Calculated properties

orthorhombic TcO2 (technetium dioxide) (Pbcn); DFT-r2SCAN; conventional cell volume (12 atoms): 123.2 Å³
In (R-3m); DFT-r2SCAN; conventional cell volume (hexagonal axes, 3 atoms): 80.78 Å³